Computed values

[r2SCAN+rVV10] NaMgBi [P63mc, no. 186]: cell volume = 659.5 Å³, number of formula units Z = 8, volume per atom = 27.48 Å³
[MS2] rock-salt zirconium nitride [Fm-3m, no. 225]: cell volume = 95.66 Å³, number of formula units Z = 4, volume per atom = 11.96 Å³
[r2SCAN] TiWSn2 [I4/mmm, no. 139]: cell volume (16 atoms) = 352.8 Å³, volume per atom = 22.05 Å³
[LDA] SnReS2Se2 [P-6m2, no. 187]: cell volume = 122.6 Å³, number of atoms in the cell = 6
[PBE] Sr-122 (SrFe2As2) [I4/mmm, no. 139] (remark: doubtful): cell volume = 183.9 Å³, number of atoms in the cell = 10, volume per atom = 18.39 Å³
[PBEsol] TiWMoSi6 [Fmm2, no. 42]: cell volume = 485.8 Å³, number of formula units Z = 4
[HSE06] TaMo2SiC4 [P3m1, no. 156]: cell volume (8 atoms) = 96.76 Å³, volume per atom = 12.09 Å³
[LDA] YPd3B [Pm-3m, no. 221]: cell volume = 75.35 Å³, number of atoms in the cell = 5, volume per atom = 15.07 Å³
[r2SCAN] Pd5Al3 [Cmmm]: cell volume = 228.9 Å³, number of atoms in the cell = 16
[r2SCAN] PtS-type platinum(II) oxide: cell volume = 51.52 Å³, number of atoms in the cell = 4
[r2SCAN] NaCd2InS4 [Pmm2, no. 25]: cell volume = 209.6 Å³, number of formula units Z = 1
[HSE06] HfTaNb2C4 [Cmmm, no. 65]: cell volume = 181.5 Å³, number of formula units Z = 2, volume per atom = 11.34 Å³